Simulation summary

r2SCAN run on SnIrRhLaP in P4/nmm finished: Vzz at the Sn nucleus = -3.57 ×10²¹ V/m², asymmetry parameter of the electric field gradient at Sn = 0.00, Vzz at the P nucleus = -2.96 ×10²¹ V/m², asymmetry parameter of the electric field gradient at P = 0.00
r2SCAN run on Co₆Hf₂B in Fm-3m finished: computed energy band gap = 0.00 eV
HSEsol run on InAlP2 in Pna21 finished: formation energy = -0.51 eV/atom
RPA@r2SCAN run on wurtzite InP in P6₃mc finished: total energy per atom referenced to the zinc-blende (B3) structure = 3.32 meV per atom
DD-RSH-CAM run on RbAgI2 in I-4m2 finished: computed max. energy gap near EF = 4.499 eV, computed energy separation between the highest filled and lowest empty states = 4.499 eV
r2SCAN+rVV10 run on C₁₂H₃₂Br₂CuO₁₀ in P-1 finished: cell volume per atom = 8.9 Å³ per atom
r2SCAN+U+rVV10 run on VCsI₃ in P6₃/mmc finished: average phonon frequency of the Cs atoms = 42 cm^-1, average phonon frequency of the V atoms = 176 cm^-1, average phonon frequency of the I atoms = 77 cm^-1
r2SCAN+rVV10 run on TiCoGeSi in Pmn21, (100) surface, 3.8 Å film finished: DOS within ~0.2 eV of EF = 1.050 states/eV per atom